Computed values

formula; method; remark; result
Pm-3m SrZrO3(110) on P3121 B2O3(01-11); r²SCAN+rVV10; -; "interface separation energy 1.53 J/m2; shortest distance across the interface 1.42 Å; interfacial dipole energy -1.97 eV"
F-43m InSb(111)A on P63/mmc MoS2(0001); r²SCAN+rVV10; -; "interface separation energy 0.33 J/m2; shortest distance across the interface 3.20 Å"
YbIn(100) on a TaTe₂(201̄) substrate; r²SCAN+rVV10; -; "interface separation energy 1.57 J/m2; shortest distance across the interface 2.96 Å; contact potential difference Φ(film) − Φ(substrate) -2.02 eV"
I41/amd Sn(110) on I4/mmm WSi2(101); r²SCAN+rVV10; -; "interface separation energy 1.99 J/m2; shortest distance across the interface 2.75 Å; contact potential difference Φ(film) − Φ(substrate) -0.64 eV"
Cu(110) on a Rb₂PtS₂(011) substrate, lattice match 2; r²SCAN+rVV10; this method failed a lab check: work of separation; interface separation energy 0.877 J/m2
cubic CdSe(110) on a BaSe(100) substrate; r²SCAN+rVV10; -; "interface separation energy 0.402 J/m2; shortest distance across the interface 2.74 Å; interfacial dipole energy 1.66 eV"
I41/a SrMoO4(001) on P-3m1 SrMg2As2(0001); r²SCAN+rVV10; -; "interface separation energy 0.918 J/m2; shortest distance across the interface 1.98 Å; interfacial dipole energy -0.186 eV"
P63/mmc PtSn(10-10) on Pnma SrNbO3(010), fit 2; r²SCAN+rVV10; -; "interface separation energy 1.36 J/m2; shortest distance across the interface 3.10 Å; contact potential difference Φ(film) − Φ(substrate) 2.18 eV"
P21/c Ba2TiO4(010) on Pmc21 AlGaN2(010) [wurtzite (10-10)]; r²SCAN+rVV10; -; "interface separation energy 0.97 J/m2; shortest distance across the interface 1.85 Å; interfacial dipole energy -1.42 eV"
Fm-3m NaCl(100) on P4/nmm PbClF(001), fit 2; r²SCAN+rVV10; -; "interface separation energy 0.179 J/m2; shortest distance across the interface 3.09 Å; interfacial dipole energy -0.0362 eV"
tetragonal MoO₂(100) on a GaSb(110) substrate; r²SCAN+rVV10; this method failed a lab check: work of separation; interface separation energy 0.800 J/m2
R-3 ZnPdF6(01-12) on P42/nmc ZrO2(001); r²SCAN+rVV10; -; "interface separation energy 1.13 J/m2; shortest distance across the interface 1.94 Å; interfacial dipole energy 0.79 eV"
Pt(100) on a TiSi(210) substrate, lattice match 4; r²SCAN+rVV10; -; "interface separation energy 4.79 J/m2; shortest distance across the interface 2.24 Å; contact potential difference Φ(film) − Φ(substrate) 1.35 eV"
Co₂MnGe(110) on a cubic CsPbBr₃(110) substrate; r²SCAN+rVV10; this method failed a lab check: work of separation; interface separation energy 0.795 J/m2
AlN(112̄0) on a Zn₂PN₃(100) substrate; r²SCAN+rVV10; -; "interface separation energy 4.15 J/m2; shortest distance across the interface 1.94 Å; interfacial dipole energy 0.642 eV"
HfN(100) on a MgAg(100) substrate; r²SCAN+rVV10; -; "interface separation energy 2.23 J/m2; shortest distance across the interface 2.16 Å; contact potential difference Φ(film) − Φ(substrate) -1.27 eV"
Ir₄Si₅(001) on a Cu(100) substrate, lattice match 4; r²SCAN+rVV10; -; "interface separation energy 3.13 J/m2; shortest distance across the interface 2.21 Å; contact potential difference Φ(film) − Φ(substrate) -0.0781 eV"
RuAl(110) on a Nb₃S₄(101̄0) substrate; r²SCAN+rVV10; -; "interface separation energy 2.05 J/m2; shortest distance across the interface 2.47 Å; contact potential difference Φ(film) − Φ(substrate) 1.20 eV"
Ba₃Nb₂O₈(011̄2) on a Ba₂MgWO₆(110) substrate; r²SCAN+rVV10; -; "interface separation energy 1.12 J/m2; shortest distance across the interface 2.12 Å; interfacial dipole energy -0.86 eV"
K₂O(111) on a SnSe₂(0001) substrate; r²SCAN+rVV10; -; "interface separation energy 0.520 J/m2; shortest distance across the interface 3.16 Å; interfacial dipole energy -3.30 eV"
P-3m1 Ta2C(0001) on I4/mmm BaO2(001); r²SCAN+rVV10; this method failed a lab check: work of separation; interface separation energy 5.72 J/m2
NdN(100) on a rhombohedral Al₂O₃(112̄3) substrate; r²SCAN+rVV10; -; "interface separation energy 2.19 J/m2; shortest distance across the interface 1.83 Å; interfacial dipole energy -0.78 eV"
Cr(110)/ζ-Fe2N-structured V₂C(110) interface; r²SCAN+rVV10; -; "work of interfacial separation per unit area 3.90 J/m2; adhesion energy Wad (capped at twice the metal's surface energy) 3.90 J/m2; contact angle θ 75.8 °; film–substrate separation 1.75 Å"
P4/nmm ZrS(001) on Im-3m Fe(110); r²SCAN+rVV10; -; "interface separation energy 2.29 J/m2; shortest distance across the interface 2.25 Å; contact potential difference Φ(film) − Φ(substrate) -1.56 eV"